Computed values

compound; symmetry; case; functional; result
C9H7P3; P-1; +2% biaxial strain in the (001) plane, other dimensions held; HSE06+D3; "⟨dNN⟩ 1.234 Å; minimum first-shell distance around P 1.543 Å; largest P–ligand distance in the first coordination shell 1.823 Å"
Rb2PdHg2Cl8 (rubidium palladium mercury chloride); C2/m; -; DFT (PBEsol); E_form -1.1 eV/atom